crystal & space group & method & result \\
\hline
monoclinic Mg8Pd2In & C2/m & r²SCAN & mean Bader basin volume V_Bader of Mg 8.0 Å^3; mean Bader basin volume V_Bader of Pd 50.9 Å^3; mean Bader basin volume V_Bader of In 52.2 Å^3 \\
monoclinic C6H8N4O4 & Cc & r2SCAN+rVV10 & mean Bader basin volume V_Bader of C 9.2 Å^3; mean Bader basin volume V_Bader of H 3.7 Å^3; mean Bader basin volume V_Bader of O 15.4 Å^3; mean Bader basin volume V_Bader of N 11.1 Å^3 \\
tetragonal Ga2HfF6 & P42/mnm & r²SCAN & mean Bader basin volume V_Bader of Ga 28.3 Å^3; mean Bader basin volume V_Bader of Hf 9.8 Å^3; mean Bader basin volume V_Bader of F 16.8 Å^3 \\
orthorhombic LiH2Cl & Amm2 & r2SCAN+rVV10 & mean Bader basin volume V_Bader of Li 3.7 Å^3; mean Bader basin volume V_Bader of H 9.3 Å^3; mean Bader basin volume V_Bader of Cl 39.7 Å^3 \\
triclinic C8H6N2O5W & P-1 & r2SCAN+rVV10 & mean Bader basin volume V_Bader of W 13.3 Å^3; mean Bader basin volume V_Bader of C 10.3 Å^3; mean Bader basin volume V_Bader of O 18.9 Å^3; mean Bader basin volume V_Bader of N 13.3 Å^3; mean Bader basin volume V_Bader of H 5.7 Å^3 \\
orthorhombic NaSiP & Cmcm & r²SCAN & mean Bader basin volume V_Bader of Na 9.4 Å^3; mean Bader basin volume V_Bader of Si 15.5 Å^3; mean Bader basin volume V_Bader of P 35.2 Å^3 \\
tetragonal KNaCmNbO5 & P4/nmm & r²SCAN & mean Bader basin volume V_Bader of K 20.1 Å^3; mean Bader basin volume V_Bader of Na 8.1 Å^3; mean Bader volume per curium atom 16.9 Å^3; mean Bader basin volume V_Bader of Nb 10.3 Å^3; mean Bader basin volume V_Bader of O 15.9 Å^3 \\
orthorhombic PrPd2Ge & Pnma & r²SCAN & mean Bader basin volume V_Bader of Pr 19.9 Å^3; mean Bader basin volume V_Bader of Pd 20.4 Å^3; mean Bader basin volume V_Bader of Ge 17.2 Å^3 \\
Ba2Ga4Al & P21/m & r²SCAN & mean Bader basin volume V_Bader of Ba 27.4 Å^3; mean Bader basin volume V_Bader of Ga 25.7 Å^3; mean Bader basin volume V_Bader of Al 22.1 Å^3 \\
triclinic C9H14Cl4 & P-1 & r2SCAN+rVV10 & mean Bader basin volume V_Bader of C 7.6 Å^3; mean Bader basin volume V_Bader of H 6.1 Å^3; mean Bader basin volume V_Bader of Cl 28.7 Å^3 \\
HgTcO4Cl & C2/m & r2SCAN+rVV10 & mean Bader basin volume V_Bader of Hg 21.5 Å^3; mean Bader basin volume V_Bader of Tc 11.0 Å^3; mean Bader basin volume V_Bader of O 16.4 Å^3; mean Bader basin volume V_Bader of Cl 31.8 Å^3 \\
hexagonal RaGa2O4 & P6322 & r²SCAN & mean Bader basin volume V_Bader of Ra 29.6 Å^3; mean Bader basin volume V_Bader of Ga 9.0 Å^3; mean Bader basin volume V_Bader of O 16.5 Å^3 \\
orthorhombic CuCdPu2O8 & Cmmm & r2SCAN+U & mean Bader basin volume V_Bader of Cu 9.4 Å^3; mean Bader basin volume V_Bader of Cd 13.8 Å^3; mean Bader basin volume V_Bader of Pu 14.3 Å^3; mean Bader basin volume V_Bader of O 13.0 Å^3 \\
hexagonal BaRh2In & P63/mmc & r²SCAN & mean Bader basin volume V_Bader of Ba 30.4 Å^3; mean Bader basin volume V_Bader of Rh 24.4 Å^3; mean Bader basin volume V_Bader of In 24.6 Å^3 \\
orthorhombic Ag4PoSe & Amm2 & r²SCAN & mean Bader basin volume V_Bader of Ag 20.9 Å^3; mean Bader basin volume V_Bader of Po 32.5 Å^3; mean Bader basin volume V_Bader of Se 24.3 Å^3 \\
GdMg2Cu9 & P63/mmc & r²SCAN & mean Bader basin volume V_Bader of Gd 16.9 Å^3; mean Bader basin volume V_Bader of Mg 6.3 Å^3; mean Bader basin volume V_Bader of Cu 15.8 Å^3 \\
tetragonal Rb3CuF7 & P4/mbm & r²SCAN & mean Bader basin volume V_Bader of Rb 24.8 Å^3; mean Bader basin volume V_Bader of Cu 6.4 Å^3; mean Bader basin volume V_Bader of F 14.9 Å^3 \\
Rb2PdS2 & Immm & r2SCAN+rVV10 & mean Bader basin volume V_Bader of Rb 26.1 Å^3; mean Bader basin volume V_Bader of Pd 21.0 Å^3; mean Bader basin volume V_Bader of S 28.0 Å^3 \\
Zr2Cu2In & Cmmm & r²SCAN & mean Bader basin volume V_Bader of Zr 16.0 Å^3; mean Bader basin volume V_Bader of Cu 16.6 Å^3; mean Bader basin volume V_Bader of In 25.4 Å^3 \\
Ca11Cu4In9 & Cmmm & r²SCAN & mean Bader basin volume V_Bader of Ca 15.3 Å^3; mean Bader basin volume V_Bader of Cu 25.0 Å^3; mean Bader basin volume V_Bader of In 38.2 Å^3 \\
hexagonal Hf3CoPd2Zn3 & P-62m & r²SCAN & mean Bader basin volume V_Bader of Hf 14.3 Å^3; mean Bader basin volume V_Bader of Co 17.0 Å^3; mean Bader basin volume V_Bader of Pd 20.2 Å^3; mean Bader basin volume V_Bader of Zn 15.5 Å^3 \\
triclinic C17H23NO4 & P1 & r2SCAN+rVV10 & mean Bader basin volume V_Bader of C 8.6 Å^3; mean Bader basin volume V_Bader of H 6.0 Å^3; mean Bader basin volume V_Bader of O 14.1 Å^3; mean Bader basin volume V_Bader of N 11.0 Å^3 \\
tetragonal Zr4FeRh & I422 & r²SCAN & mean Bader basin volume V_Bader of Zr 18.5 Å^3; mean Bader basin volume V_Bader of Fe 19.3 Å^3; mean Bader basin volume V_Bader of Rh 23.7 Å^3 \\
monoclinic Ba2GaSn & P21/m & r²SCAN & mean Bader basin volume V_Bader of Ba 33.3 Å^3; mean Bader basin volume V_Bader of Ga 38.2 Å^3; mean Bader basin volume V_Bader of Sn 47.3 Å^3 \\
monoclinic Ca3In8 & C2/m & r²SCAN & mean Bader basin volume V_Bader of Ca 16.1 Å^3; mean Bader basin volume V_Bader of In 31.4 Å^3 \\
triclinic Rb2Ag(BF4)F2 & P1 & r²SCAN & mean Bader basin volume V_Bader of Rb 25.1 Å^3; mean Bader basin volume V_Bader of Ag 24.3 Å^3; mean Bader basin volume V_Bader of B 1.0 Å^3; mean Bader basin volume V_Bader of F 15.6 Å^3 \\
La2MgVO6 & P21/c & r2SCAN+U & mean Bader basin volume V_Bader of La 17.4 Å^3; mean Bader basin volume V_Bader of Mg 4.4 Å^3; mean Bader basin volume V_Bader of V 6.6 Å^3; mean Bader basin volume V_Bader of O 12.4 Å^3 \\
monoclinic Pd2ScF8 & C2/m & r²SCAN & mean Bader basin volume V_Bader of Pd 13.8 Å^3; mean Bader basin volume V_Bader of Sc 8.2 Å^3; mean Bader basin volume V_Bader of F 14.0 Å^3 \\
tetragonal BaCu2F8 & I422 & r²SCAN & mean Bader basin volume V_Bader of Ba 24.9 Å^3; mean Bader basin volume V_Bader of Cu 9.4 Å^3; mean Bader basin volume V_Bader of F 15.5 Å^3 \\
Ca4V2O9 & P-3c1 & r²SCAN & mean Bader basin volume V_Bader of Ca 11.8 Å^3; mean Bader basin volume V_Bader of V 6.4 Å^3; mean Bader basin volume V_Bader of O 14.1 Å^3 \\
La2Pd3AuSb4 & P-4m2 & r²SCAN & mean Bader basin volume V_Bader of La 23.8 Å^3; mean Bader basin volume V_Bader of Pd 21.3 Å^3; mean Bader basin volume V_Bader of Au 23.9 Å^3; mean Bader basin volume V_Bader of Sb 24.7 Å^3 \\
MgPtGa2 & Cmcm & r²SCAN & mean Bader basin volume V_Bader of Mg 6.3 Å^3; mean Bader basin volume V_Bader of Pt 27.4 Å^3; mean Bader basin volume V_Bader of Ga 17.2 Å^3 \\